Simulation summary

Crystal & Space group & Case & Functional & Remark & Result \\
\hline
Ce2NBr3 & No. 88 & - & r²SCAN+U & - & Ce 5d electron count per atom (filled states) 1.4; VBM-referenced center of mass of the occupied Ce 5d partial DOS -3.17 eV; Ce 4f electron count per atom (filled states) 1.2; VBM-referenced center of mass of the occupied Ce 4f partial DOS -0.25 eV; N 2p electron count per atom (filled states) 3.9; VBM-referenced center of mass of the occupied N 2p partial DOS -2.10 eV \\
HfAsS & No. 71 & - & r2SCAN & - & 44 component of the elastic stiffness tensor in Voigt notation 62.1 GPa; 55 component of the elastic stiffness tensor in Voigt notation 90.6 GPa; 66 component of the elastic stiffness tensor in Voigt notation 54.9 GPa \\
cubic perovskite YAlO3 & No. 221 & - & HSE06 & - & computed E_g 4.4 eV \\
ScAlV2O6 & No. 1 & - & r²SCAN+U and HSE06 & - & largest longitudinal piezoelectric stress constant 1.42 C/m²; highest longitudinal piezoelectric charge constant d 6.6 pC/N; maximum shear piezoelectric coefficient d 10.8 pC/N; absolute hydrostatic piezoelectric constant d_h 1.4 pC/N; maximum longitudinal piezoelectric voltage coefficient 47.4 mV m/N; maximum piezoelectric coupling k² for the thickness mode 4.3 % \\
PdAsSe & P213 & - & r2SCAN & - & ħω_p 3.6 eV; root-mean-square Fermi velocity 0.39 ×10⁶ m/s; logarithmic average phonon frequency ω_log 16 meV; λ-weighted rms phonon frequency √⟨ω²⟩ 19 meV; λ⟨ω²⟩ 170 meV²; energy below which phonons contribute 50% of the EPC constant λ 17 meV \\
GaBSbAs & No. 25 & - & PBEsol & - & density of states within about 0.2 eV of the Fermi energy 0.061 states/eV per atom \\
LaSiP3 & No. 14 & - & r²SCAN + SOC & The undoped crystal's own electrons and holes change the coefficient by 10 μV/K or more up to 10¹⁸ per cm³ at 900 K, and the second set's often at heavier doping and lower temperature too. Those values hang on the gap, and on giving electrons and holes the same relaxation time. r2SCAN usually makes a gap too narrow. HSE06 gives these bands a gap of 1.27 eV & thermoelectric power of the undoped crystal at 600 K with density-of-states scattering -679 uV/K; thermoelectric power of the undoped crystal at 900 K with density-of-states scattering -395 uV/K \\
Co4Ni4Ir & No. 139 & - & r2SCAN & - & Fermi-level DOS projected onto Co 3d orbitals (per eV per Co atom) 0.95; Fermi-level DOS projected onto Ni 3d orbitals (per eV per Ni atom) 0.94; Fermi-level DOS projected onto Ir 5d orbitals (per eV per Ir atom) 0.70 \\
hexagonal WS2(0001)/orthorhombic CuSbS2(001) heterojunction & - & - & r²SCAN+rVV10 with HSE06 band edges & - & valence-band edge of the film above that of the substrate -0.166 eV; conduction-band edge of the film above that of the substrate -0.302 eV \\
Mo3CAs & No. 63 & biaxial ε_∥ = +1.5%, (001) plane & r²SCAN+SOC & - & density of states within about 0.2 eV of the Fermi energy 0.753 states/eV per atom; total energy per atom referenced to zero strain 6.010 meV atom⁻¹; average of the two in-plane principal stresses (tension taken as positive) 4.525 GPa \\
Ag2HgSnSeS3 & Cm & holes & HSE06 + SOC & - & max. power factor/τ (Seebeck magnitude ≥ 100 μV/K, T = 300 K) 9.6 ×10¹⁰ W/(m K² s) \\
AuSnSb & No. 216 & - & HSE06 & - & mean atomic volume 26 A^3/atom \\
Pd5AuSi & No. 123 & - & r2SCAN & - & shear modulus G 54.2 GPa; elastic modulus 147 GPa; Poisson ratio (ν) 0.36; ρ_calc 11.7 g/cm3; bulk modulus of elasticity 174 GPa; universal anisotropy factor A_U 0.61 \\
ScMo2O6 & No. 4 & - & r²SCAN+U & - & DOS effective mass m_d* of the conduction band 4.8 mₑ; effective conduction band density of states (300 K) 2.6e+20 cm⁻³; energy separation to the next conduction band of the same spin 0.00 eV; hole effective mass 1.6 mₑ; density of states effective mass of holes 2.6 mₑ; effective valence band density of states (300 K) 1.1e+20 cm⁻³ \\
VW2Mn5B2 & No. 127 & - & r2SCAN & - & electronic density of states at the Fermi level N(E_F) 0.48 per eV per atom \\
α-Ga4GeO8 & - & Ge antisite on the Ga site, on the 4i (0.46, 0, 0.28) site & r²SCAN with HSE06 band edges & - & trap level E_t − E_v (+/-) 3.82 eV \\